Task: estimate the AFQMC on the volume (with the RPA's size correction and r²SCAN+rVV10's curve) result for cubic Tl2SiF6 (space group Fm-3m, #225).
Answer: volume by AFQMC 16.86 Å³ per atom